Compound	Space group	Theory	Electron density of states mass [m_e]	Effective density of conduction states at 300 K [per cm³]	Distance to the next conduction band of its spin [eV]	Hole mass [m_e]	Hole density of states mass [m_e]	Effective density of valence states at 300 K [per cm³]
LiMnNp2O8	Cmmm	r²SCAN	6.1	3.8e+20	0.34	5.9	15	1.4e+21